CuScTe2 (C2/m) by r2SCAN+rVV10 => bulk modulus 50 GPa
SnPO3F (P2_1/c), Li(Sn), in the growth that favours it most by r2SCAN+rVV10 with HSE06 band edges (remark: further charges may be stable) => formation energy in the 0 charge state with the Fermi level at the valence band maximum 1.67 eV, formation energy in the -1 charge state with the Fermi level at the valence band maximum 2.96 eV
C2H8NO2P (P2_1/c) by r2SCAN+rVV10 shifted to the HSE06 gap => n(0) 1.60, ε∞ 2.55, index of refraction at 589 nm 1.61, birefringence Δn at long wavelengths 0.020, optical anisotropy Δn (589 nm) 0.020, Abbe number (νd) 69
Eu3Mn2CmO8 (Amm2) by r2SCAN+U => average Bader volume of Eu 16.3 Å³, average Bader volume of Mn 7.3 Å³, mean atomic basin volume of curium from Bader analysis 17.2 Å³, average Bader volume of O 12.6 Å³